First-principles data

## Ir2PbGe (P-6m2)
SevenNet-0 (machine-learned potential) results
unit-cell volume (4 atoms): 75.17 Å³
volume per atom: 18.79 Å³

## orthorhombic iron(II) disulfide
r2SCAN+rVV10 results
unit-cell volume (Z = 2): 80.16 Å³

## VO (P-62m)
DFT-r2SCAN results
unit-cell volume: 61.74 Å³
number of atoms in the cell: 6

## WLuMg<sub>2</sub>O<sub>6</sub> (R3)
SevenNet-0 (machine-learned potential) results
unit-cell volume (hexagonal axes): 351.3 Å³
number of formula units Z: 3

## rocksalt titanium carbide (Fm-3m)
GFN1-xTB (tight binding) results
unit-cell volume: 78.39 Å³
number of atoms in the cell: 8

## SrMgF4 (I41/a)
DFT-PBEsol results
unit-cell volume (24 atoms): 336.4 Å³

## InCuPtTi (F-43m)
PET-OMat-S (machine-learned potential) results
unit-cell volume: 258.5 Å³
number of formula units Z: 4

## copper(I) phosphate (P-43m)
DFT-PBEsol results
unit-cell volume (8 atoms): 87.96 Å³

## In<sub>7</sub>As<sub>6</sub>Sb (R3m)
GFN1-xTB (tight binding) results
unit-cell volume (hexagonal axes): 1219 Å³
number of formula units Z: 3

## rocksalt thorium monosulfide
MACE-MPA-0 (machine-learned potential) results
unit-cell volume (8 atoms): 187.5 Å³
volume per atom: 23.44 Å³

## RhSi (C2/m)
DFT-PBEsol results
unit-cell volume: 102.9 Å³
number of formula units Z: 4

## heazlewoodite (trinickel disulfide)
DFT (LDA) results
unit-cell volume (hexagonal axes): 187.9 Å³
number of formula units Z: 3
volume per atom: 12.53 Å³